AgHgVO4 (Fdd2), gap: HSE06, wavelength: 355, thickness: 500 by an independent-particle absorption spectrum (r²SCAN, shifted to HSE06's gap) -> theoretical energy of the absorption threshold above the fundamental gap 0.12 eV, optical constant n at 355 nm 2.48, Δn(355 nm) 0.478
PdPS (Pbcn), gap: HSE06, wavelength: 1550, thickness: 500 by an independent-particle absorption spectrum (r²SCAN, shifted to HSE06's gap) -> theoretical energy of the absorption threshold above the fundamental gap 0.20 eV, optical constant n at 1550 nm 3.36, Δn(1550 nm) 0.673